Q: What does EAM (force field) give for Pd (Fm-3m)?
A: The conventional cell volume is 58.86 Å³, the number of atoms in the cell is 4 and the volume per atom is 14.72 Å³.

Task: estimate the LDA result for CdHg2Zn5Se8 (Pm).
Answer: conventional cell volume (16 atoms) 381.8 Å³

Q: What does r²SCAN give for GaNi<sub>3</sub>La<sub>2</sub> (#187)?
A: The conventional cell volume is 121.5 Å³ and the number of atoms in the cell is 6.

Task: estimate the r²SCAN+rVV10 result for Cs<sub>6</sub>Te<sub>2</sub>ClF (#225).
Answer: conventional cell volume 1762 Å³, number of atoms in the cell 40 and volume per atom 44.05 Å³

Q: What does HSE06 give for MoNbGe<sub>4</sub> (#12)?
A: The conventional cell volume (12 atoms) is 185.3 Å³.

Q: What does r²SCAN give for VSnAgO<sub>5</sub> (#15)?
A: The conventional cell volume is 431.7 Å³ and the number of atoms in the cell is 32.

Task: estimate the r²SCAN result for Co<sub>7</sub>Fe<sub>2</sub>Y<sub>3</sub> (#166).
Answer: conventional cell volume (hexagonal axes) 534.2 Å³, number of atoms in the cell 36 and volume per atom 14.84 Å³

Task: estimate the GFN1-xTB (tight binding) result for AlGa<sub>3</sub>In<sub>2</sub>N<sub>6</sub> (#156).
Answer: conventional cell volume (12 atoms) 170.0 Å³

Task: estimate the r²SCAN result for Ca<sub>2</sub>H<sub>13</sub>B<sub>3</sub> (#8).
Answer: conventional cell volume (Z = 2) 327.2 Å³ and volume per atom 9.090 Å³

Q: What does PBEsol give for CGe<sub>3</sub>Si<sub>8</sub> (#156)?
A: The conventional cell volume is 227.8 Å³ and the number of formula units Z is 1.

Task: estimate the PET-OMAD-S (machine-learned potential) result for SiGeO<sub>4</sub> (#20).
Answer: conventional cell volume 349.7 Å³ and number of atoms in the cell 24

Task: estimate the r²SCAN result for HoRh₂Si₂ (I4/mmm).
Answer: conventional cell volume 160.8 Å³ and number of formula units Z 2

Q: What does r²SCAN+D3 give for B2 HfCo (Pm-3m)?
A: The conventional cell volume (2 atoms) is 31.38 Å³.

Q: What does r²SCAN+D3(BJ) give for ZrCl<sub>2</sub> (#42)?
A: The conventional cell volume (Z = 4) is 257.6 Å³.

Q: What does r²SCAN+U give for TiGa<sub>2</sub>Co<sub>2</sub>O<sub>8</sub> (#12)?
A: The conventional cell volume (26 atoms) is 272.7 Å³.

Q: What does r²SCAN+rVV10 give for InKCs<sub>2</sub>I<sub>4</sub> (#10)?
A: The conventional cell volume (Z = 1) is 390.6 Å³.

Q: What does PET-OMat-S (machine-learned potential) give for NiPdPtFe (#47)?
A: The conventional cell volume is 54.36 Å³ and the number of atoms in the cell is 4.

Task: estimate the MACE-MPA-0 (machine-learned potential) result for Sn<sub>2</sub>ZnMg<sub>3</sub>O<sub>8</sub> (#6).
Answer: conventional cell volume 162.6 Å³ and number of atoms in the cell 14

Q: What does r²SCAN+rVV10 give for MoNbZrS<sub>5</sub> (#63)?
A: The conventional cell volume is 1215 Å³ and the number of atoms in the cell is 64.

Q: What does SevenNet-l3i5 (machine-learned potential) give for LiBiHf2O6 (P4/mmm)?
A: The conventional cell volume is 136.8 Å³ and the number of atoms in the cell is 10.

Task: estimate the r²SCAN result for CaScAu2Ga2 (P-3m1).
Answer: conventional cell volume (6 atoms) 120.7 Å³

Task: estimate the PBE+D3(BJ) result for MoNbS<sub>3</sub>Se (#156).
Answer: conventional cell volume 111.5 Å³ and number of atoms in the cell 6

Task: estimate the PBEsol result for Ti<sub>4</sub>C<sub>3</sub> (#160).
Answer: conventional cell volume (hexagonal axes, 21 atoms) 237.4 Å³ and volume per atom 11.30 Å³

Q: What does PET-MAD-S 1.6 (machine-learned potential) give for YCo2Si2 (I4/mmm)?
A: The conventional cell volume is 144.1 Å³ and the number of atoms in the cell is 10.

Q: What does r²SCAN give for Mg<sub>8</sub>N<sub>4</sub>HF<sub>3</sub> (#166)?
A: The conventional cell volume (hexagonal axes) is 526.7 Å³, the number of atoms in the cell is 48 and the volume per atom is 10.97 Å³.

Q: What does PBE give for ZrCaO<sub>2</sub>Se (#123)?
A: The conventional cell volume (Z = 1) is 94.38 Å³.

Q: What does PBE give for monoclinic NbYbO<sub>4</sub>?
A: The conventional cell volume is 295.7 Å³ and the number of formula units Z is 4.

Q: What does TM give for PtGe (#194) (remark: doubtful: the cell isn't fully relaxed)?
A: The conventional cell volume is 67.30 Å³, the number of atoms in the cell is 4 and the volume per atom is 16.82 Å³.

Task: estimate the r²SCAN+rVV10 result for SnBi<sub>2</sub>Te<sub>5</sub> (#166).
Answer: conventional cell volume (hexagonal axes) 808.1 Å³ and number of formula units Z 3

Q: What does r²SCAN+rVV10 give for GaScYN<sub>3</sub> (#44)?
A: The conventional cell volume (Z = 2) is 143.0 Å³.

Task: estimate the r²SCAN result for NiTaGe (#44).
Answer: conventional cell volume (Z = 4) 168.7 Å³

Task: estimate the r²SCAN result for Zr<sub>5</sub>Ge<sub>3</sub>B (#12).
Answer: conventional cell volume (Z = 4) 669.6 Å³